When unstrained In2O3 (Ia-3) is measured, the band gap is 2.7 eV.
Task: estimate the DFT (PBEsol) result for corundum-type In2O3 [R-3c] (-0.75% biaxial strain in the (11-20) plane).
Answer: computed minimum direct band gap 1.191 eV

Q: What does r2SCAN meta-GGA give for the (111) face of MgCu2-type BaPt₂ (terminated by half a plane of Pt, with Ba beneath)?
A: The perpendicular relaxation of the outermost platinum atoms away from the slab's central plane is -0.24 Å.

Q: What does HSE06 hybrid DFT give for Ga₄BP₅ [#160] (P = 3 GPa)?
A: The relative change in volume ΔV/V0 is -2.897 %.

Task: estimate the r2SCAN meta-GGA result for ZrTi₆Mo₂ [#164].
Answer: hyperbolic bandwidth 0.00 eV and ⟨ε2^inter⟩ (800–2500 nm) 61

Q: What does r2SCAN meta-GGA give for the (201) face of Nb₆GeSb [#200]?
A: The work function φ is 3.98 eV.

Q: What does HSE06 with spin–orbit coupling give for hole-type charge carriers in CsCuZrSe₃ [#63]?
A: The 600 K Seebeck coefficient when doped to 1e+18 carriers per cubic centimeter is 531 μV/K, the 600 K Seebeck coefficient when doped to 1e+19 carriers per cubic centimeter is 335 μV/K, the 600 K Seebeck coefficient when doped to 1e+20 carriers per cubic centimeter is 151 μV/K and the 600 K Seebeck coefficient when doped to 1e+21 carriers per cubic centimeter is 47 μV/K.

Task: estimate the r2SCAN+rVV10 result for the (202̄3) face of YAgSn [#186].
Answer: surface energy 1.41 J/m2

Q: What does r2SCAN meta-GGA give for Ta₃Cr₂Ru [#123]?
A: The density of states at the Fermi level is 0.44 per eV per atom.